crystal  symmetry  functional  result
monoclinic O5SeZr  #15  r²SCAN  wavenumber of the most intense infrared band 397 1/cm; IIR of the strongest band 2560 km/mol; total infrared intensity 7935 km/mol; highest polar LO phonon frequency 1004 1/cm
trigonal F6TiTl2  #164  r²SCAN  wavenumber of the most intense infrared band 543 1/cm; IIR of the strongest band 1955 km/mol; total infrared intensity 3646 km/mol; highest polar LO phonon frequency 642 1/cm
dolomite (calcium magnesium carbonate)  -  r²SCAN  wavenumber of the most intense infrared band 1431 1/cm; IIR of the strongest band 5269 km/mol; total infrared intensity 7308 km/mol; highest polar LO phonon frequency 1585 1/cm
trigonal InLiMo3O8  #156  r²SCAN+U  wavenumber of the most intense infrared band 469 1/cm; IIR of the strongest band 1736 km/mol; total infrared intensity 10502 km/mol; highest polar LO phonon frequency 843 1/cm
triclinic MoO5S  #2  r²SCAN+U and HSE06  wavenumber of the most intense infrared band 680 1/cm; IIR of the strongest band 1972 km/mol; total infrared intensity 7837 km/mol; highest polar LO phonon frequency 1264 1/cm
Na3Sc(BO3)2  P21/c  r²SCAN  wavenumber of the most intense infrared band 1228 1/cm; IIR of the strongest band 3040 km/mol; total infrared intensity 10351 km/mol; highest polar LO phonon frequency 1405 1/cm
MnPt3O6  Cmmm  r²SCAN+U and PBEsol+U  wavenumber of the most intense infrared band 621 1/cm; IIR of the strongest band 1590 km/mol; total infrared intensity 4068 km/mol; highest polar LO phonon frequency 714 1/cm
rhombohedral silver bismuth selenide  -  r²SCAN  wavenumber of the most intense infrared band 62 1/cm; IIR of the strongest band 841 km/mol; total infrared intensity 1722 km/mol; highest polar LO phonon frequency 160 1/cm
orthorhombic Mg2O3Sr  #71  r²SCAN  wavenumber of the most intense infrared band 444 1/cm; IIR of the strongest band 806 km/mol; total infrared intensity 3402 km/mol; highest polar LO phonon frequency 679 1/cm
tetragonal red lead  -  r²SCAN  wavenumber of the most intense infrared band 351 1/cm; IIR of the strongest band 1355 km/mol; total infrared intensity 5467 km/mol; highest polar LO phonon frequency 554 1/cm
orthorhombic Ba2GaInO5  #74  r²SCAN  wavenumber of the most intense infrared band 238 1/cm; IIR of the strongest band 963 km/mol; total infrared intensity 5981 km/mol; highest polar LO phonon frequency 796 1/cm
Ba2Cu(PO4)2  C2/m  r²SCAN and HSE06  wavenumber of the most intense infrared band 930 1/cm; IIR of the strongest band 2226 km/mol; total infrared intensity 7519 km/mol; highest polar LO phonon frequency 1155 1/cm
monoclinic BaFe2Se3  #6  r²SCAN+rVV10 and PBEsol+U  wavenumber of the most intense infrared band 202 1/cm; IIR of the strongest band 198 km/mol; total infrared intensity 807 km/mol
monoclinic lutetium pyrogermanate  #12  r²SCAN  wavenumber of the most intense infrared band 721 1/cm; IIR of the strongest band 1635 km/mol; total infrared intensity 7702 km/mol; highest polar LO phonon frequency 1029 1/cm
monoclinic O9P2Sn4  #14  r²SCAN  wavenumber of the most intense infrared band 943 1/cm; IIR of the strongest band 1262 km/mol; total infrared intensity 13780 km/mol; highest polar LO phonon frequency 1132 1/cm
monoclinic Ba2H7O7Tl  #15  r²SCAN  wavenumber of the most intense infrared band 3271 1/cm; IIR of the strongest band 3488 km/mol; total infrared intensity 9834 km/mol; highest polar LO phonon frequency 3778 1/cm
tetragonal H5K3Pd  #127  r²SCAN  wavenumber of the most intense infrared band 1554 1/cm; IIR of the strongest band 2166 km/mol; total infrared intensity 8097 km/mol; highest polar LO phonon frequency 1630 1/cm
tetragonal GaMoO4  #109  r²SCAN+U and HSE06  wavenumber of the most intense infrared band 566 1/cm; IIR of the strongest band 1840 km/mol; total infrared intensity 7777 km/mol; highest polar LO phonon frequency 811 1/cm
SrBi2Al2O7  R32  r²SCAN  wavenumber of the most intense infrared band 717 1/cm; IIR of the strongest band 1736 km/mol; total infrared intensity 7253 km/mol; highest polar LO phonon frequency 948 1/cm
rhombohedral Ca3LiO6Os  #167  r²SCAN and HSE06  wavenumber of the most intense infrared band 607 1/cm; IIR of the strongest band 1779 km/mol; total infrared intensity 9398 km/mol; highest polar LO phonon frequency 734 1/cm
tetragonal Ba4OSb2  #107  r²SCAN+rVV10 and r²SCAN  wavenumber of the most intense infrared band 216 1/cm; IIR of the strongest band 1420 km/mol; total infrared intensity 3039 km/mol; highest polar LO phonon frequency 260 1/cm
orthorhombic O3Sr  #41  r²SCAN  wavenumber of the most intense infrared band 208 1/cm; IIR of the strongest band 162 km/mol; total infrared intensity 772 km/mol; highest polar LO phonon frequency 917 1/cm
Cu2CdGeSe2S2  C2  r²SCAN  wavenumber of the most intense infrared band 354 1/cm; IIR of the strongest band 308 km/mol; total infrared intensity 1474 km/mol; highest polar LO phonon frequency 368 1/cm
InAlSe3  Cmc21  r²SCAN+rVV10 and r²SCAN  wavenumber of the most intense infrared band 388 1/cm; IIR of the strongest band 427 km/mol; total infrared intensity 1472 km/mol; highest polar LO phonon frequency 420 1/cm